Computed values

pseudowollastonite-type SrGeO3 [C2/c] by MPB, on r2SCAN with the gap of HSE06 → min. wavelength for anomalous dispersion (negative β_2) in a waveguide 665 nm
Ba2LaTaO6 [C2/m] by MPB, on r2SCAN with the gap of HSE06 → min. wavelength for anomalous dispersion (negative β_2) in a waveguide 594 nm
B22P3SeS3 [P-3m1] by MPB, on r2SCAN with the gap of HSE06 → min. wavelength for anomalous dispersion (negative β_2) in a waveguide 508 nm